## ScNiSi (Pnma)
r2SCAN results
percent change of axes for 1 percent of volume (a): 0.41
percent change of axes for 1 percent of volume (b): 0.29
percent change of axes for 1 percent of volume (c): 0.30

## normal spinel Mg2TiO4 (Fd-3m), holes
HSE06 + spin-orbit coupling results
Seebeck coefficient at 300 K (doping 1e+18 per cm³): 809 μV/K
Seebeck coefficient at 300 K (doping 1e+19 per cm³): 611 μV/K
Seebeck coefficient at 300 K (doping 1e+20 per cm³): 413 μV/K
Seebeck coefficient at 300 K (doping 1e+21 per cm³): 221 μV/K

## TiV2C3 (C2/m)
r2SCAN results
surface energy of the lowest termination of the easiest face at the C-rich limit: 1.47 J/m²
work function of the lowest termination of the easiest face at the C-rich limit: 4.03 eV

## HfO2(010) (Pbca) covered by orthorhombic Sr2Sn(100)
r2SCAN+rVV10 with HSE06 band edges results
valence offset (film less substrate): 5.43 eV
conduction offset (film less substrate): -0.0511 eV